Calculated properties

r²SCAN gives Bi4Ti3Y (Fmmm) a G-modulus of 50.7 GPa, a Young's modulus of 125 GPa, a transverse contraction ratio of 0.23, a mass density of 9.40 g cm⁻³, a hydrostatic bulk modulus of 76.9 GPa and a universal anisotropy index (5G_V/GR + KV/KR − 6) of 0.06.
r²SCAN predicts that Ba2Cu2AsP (P-6m2) has a G-modulus of 37.7 GPa, a Young's modulus of 93.5 GPa, a transverse contraction ratio of 0.24, a mass density of 5.80 g cm⁻³, a hydrostatic bulk modulus of 60.2 GPa and a universal anisotropy index (5G_V/GR + KV/KR − 6) of 0.07.
r²SCAN gives La4CoAg3 (P4/mmm) a G-modulus of 19.0 GPa, a Young's modulus of 51.1 GPa, a transverse contraction ratio of 0.34, a mass density of 7.36 g cm⁻³, a hydrostatic bulk modulus of 53.3 GPa and a universal anisotropy index (5G_V/GR + KV/KR − 6) of 0.39.
r2SCAN+U gives CuGa5O8 (F-43m) a G-modulus of 74 GPa and a Young's modulus of 197 GPa.
r²SCAN predicts that MgPdSm (P-62m) has a G-modulus of 20.5 GPa, a Young's modulus of 56.1 GPa, a transverse contraction ratio of 0.37, a mass density of 6.96 g cm⁻³, a hydrostatic bulk modulus of 72.0 GPa and a universal anisotropy index (5G_V/GR + KV/KR − 6) of 0.40.
r2SCAN+rVV10 predicts that KGe30MoTe8Se24 (Cm) has a G-modulus of 21 GPa and a Young's modulus of 53 GPa.
r²SCAN predicts that Y-211 (Y211) has a G-modulus of 70.9 GPa, a Young's modulus of 180 GPa, a transverse contraction ratio of 0.27, a mass density of 6.19 g cm⁻³, a hydrostatic bulk modulus of 131 GPa and a universal anisotropy index (5G_V/GR + KV/KR − 6) of 0.38. Experiment gives BaY2CuO5 (Pnma) a Young's modulus of 213 GPa and a density of 6.197 g/cm³ (orthorhombic).
r²SCAN gives Ba5Nb3O11 (P4/mmm) a G-modulus of 68 GPa and a Young's modulus of 174 GPa.
r²SCAN predicts that Ba2Ge3InPd4 (P-4m2) has a G-modulus of 21.9 GPa, a Young's modulus of 60.1 GPa, a transverse contraction ratio of 0.37, a mass density of 7.86 g cm⁻³, a hydrostatic bulk modulus of 79.6 GPa and a universal anisotropy index (5G_V/GR + KV/KR − 6) of 1.2.
r²SCAN predicts that FeGa2MnRu2 (P-3m1) has a G-modulus of 56 GPa and a Young's modulus of 152 GPa.
r2SCAN+rVV10 predicts that barium dititanate (C2) has a G-modulus of 74 GPa and a Young's modulus of 187 GPa.
r²SCAN predicts that MoO8Sr5 (Pnnm) has a G-modulus of 43 GPa and a Young's modulus of 112 GPa.
r²SCAN gives InSnZr (Cmcm) a G-modulus of 53 GPa and a Young's modulus of 132 GPa.
r2SCAN+U gives Ni4O8Sr (R-3m) a G-modulus of 52.7 GPa, a Young's modulus of 135 GPa, a transverse contraction ratio of 0.28, a mass density of 4.50 g cm⁻³, a hydrostatic bulk modulus of 96.6 GPa and a universal anisotropy index (5G_V/GR + KV/KR − 6) of 2.4.
r²SCAN gives Al2AsP (I-42d) a G-modulus of 48 GPa and a Young's modulus of 121 GPa.
r²SCAN gives trirutile iron tellurate a G-modulus of 98 GPa and a Young's modulus of 252 GPa.
GGA-PBEsol predicts that CsSc4Se6 (P2/m) has a G-modulus of 21 GPa and a Young's modulus of 54 GPa.
r2SCAN+U gives CoCuO8S2 (P21/c) a G-modulus of 38.6 GPa, a Young's modulus of 97.5 GPa, a transverse contraction ratio of 0.26, a mass density of 3.79 g cm⁻³, a hydrostatic bulk modulus of 58.1 GPa and a universal anisotropy index (5G_V/GR + KV/KR − 6) of 1.1.
r²SCAN gives Cu3Pd4Pt2 (C2/m) a G-modulus of 44.7 GPa, a Young's modulus of 124 GPa, a transverse contraction ratio of 0.39, a mass density of 13.3 g cm⁻³, a hydrostatic bulk modulus of 190 GPa and a universal anisotropy index (5G_V/GR + KV/KR − 6) of 2.3.
r²SCAN gives AlRh5Ti4 (P4/mmm) a G-modulus of 64.0 GPa, a Young's modulus of 174 GPa, a transverse contraction ratio of 0.36, a mass density of 8.44 g cm⁻³, a hydrostatic bulk modulus of 206 GPa and a universal anisotropy index (5G_V/GR + KV/KR − 6) of 0.15.
r²SCAN gives ScMg2HfPd4 (R-3m) a G-modulus of 35.7 GPa, a Young's modulus of 97.7 GPa, a transverse contraction ratio of 0.37, a mass density of 8.55 g cm⁻³, a hydrostatic bulk modulus of 123 GPa and a universal anisotropy index (5G_V/GR + KV/KR − 6) of 0.55.
r²SCAN gives HfRh3Ge2 (P63/mmc) a G-modulus of 76 GPa and a Young's modulus of 204 GPa.
r²SCAN predicts that CaLaMg2Ni (P4/mmm) has a G-modulus of 23.5 GPa, a Young's modulus of 59.0 GPa, a transverse contraction ratio of 0.26, a mass density of 3.47 g cm⁻³, a hydrostatic bulk modulus of 39.2 GPa and a universal anisotropy index (5G_V/GR + KV/KR − 6) of 0.87.
r2SCAN+U predicts that Li4Ni3O16Sn5 (P1) has a G-modulus of 70 GPa and a Young's modulus of 180 GPa.